Simulation summary

Within SevenNet-0 (machine-learned potential), Fe₄ULiP₄ (Cmmm, no. 65) is found to have a cell volume of 264.0 Å³ and a number of formula units Z of 2.